DFT results

We ran PBEsol on La4Pt4SbP3 (Imm2) and found that its cell volume is 520.1 Å³ and its number of formula units Z is 2.
When NbWS2Se2 (P3m1) is calculated with GFN1-xTB (tight binding), the cell volume (Z = 1) is 105.4 Å³ and the volume per atom is 17.57 Å³.
We ran r²SCAN on IrSnAs (Pmn21) and found that its cell volume (Z = 2) is 116.1 Å³.
We ran MACE-MPA-0 (machine-learned potential) on Bi2RuFeO6 (R3) and found that its cell volume (hexagonal axes) is 389.9 Å³, its number of atoms in the cell is 30 and its volume per atom is 13.00 Å³.
We ran r2SCAN+rVV10 on Si6Se (I-4m2) and found that its cell volume (Z = 8) is 1182 Å³.
When MnCo3PbSn3 (R3) is calculated with PBEsol, the cell volume (hexagonal axes) is 384.1 Å³ and the number of formula units Z is 3.
When Cs3Ni2Se4 (P-1) is calculated with r²SCAN, the cell volume (Z = 4) is 1230 Å³.
We ran HSE12 on PtCu (Pmma) and found that its cell volume is 54.26 Å³ and its number of formula units Z is 2.
When AgCuAl (F-43m) is calculated with LDA, the cell volume is 192.3 Å³ and the number of atoms in the cell is 12.
When UBi2O6 (P-3m1) is calculated with r²SCAN, the cell volume is 125.0 Å³, the number of formula units Z is 1 and the volume per atom is 13.89 Å³.
When Li15Mg2Si3 (R-3m) is calculated with PBE, the cell volume (hexagonal axes, 60 atoms) is 981.0 Å³.
When AuZn2Pd (P4/mmm) is calculated with TM, the cell volume is 58.13 Å³, the number of formula units Z is 1 and the volume per atom is 14.53 Å³.
When Fe7GaAl4 (P-3m1) is calculated with r²SCAN, the cell volume (Z = 1) is 150.6 Å³.
We ran PET-OMat-S (machine-learned potential) on Mg3In (P63/mmc) and found that its cell volume (8 atoms) is 181.2 Å³.
We ran PBEsol on B1 zinc(II) oxide and found that its cell volume is 77.56 Å³ and its number of atoms in the cell is 8.
When Ag2CdGeS4 (Pmn21) is calculated with PET-OMAD-S+D3(BJ) (machine-learned potential), the cell volume is 344.2 Å³ and the number of atoms in the cell is 16.
We ran PET-OMat-S (machine-learned potential) on CrPtTe2 (P-3m1) and found that its cell volume is 87.58 Å³ and its number of atoms in the cell is 4.
When Pd4Cd3Al (I4/mmm) is calculated with vdW-DF-cx, the cell volume is 257.6 Å³, the number of atoms in the cell is 16 and the volume per atom is 16.10 Å³.
When NbWS4 (Cm) is calculated with PBE+D3(BJ), the cell volume (Z = 2) is 213.4 Å³.
When chalcopyrite zinc tin arsenide (I-42d) is calculated with HISS, the cell volume is 400.0 Å³ and the number of atoms in the cell is 16.
When Ti3Ru4PtGe2 (R-3m) is calculated with r²SCAN, the cell volume (hexagonal axes, 30 atoms) is 426.9 Å³.
We ran B3LYP on CsBa2SnS4Cl (P21/c) and found that its cell volume (Z = 4) is 1202 Å³.
We ran PET-OMAD-S (machine-learned potential) on Cu2B2S3Se (P1) and found that its cell volume is 230.4 Å³ and its number of formula units Z is 2.
When AsS2 (P63/mmc) is calculated with HSE06+D3(BJ) (remark: doubtful: it relaxed to a cell whose proportions differ from the given one's by over 8%), the cell volume is 107.9 Å³ and the number of atoms in the cell is 6.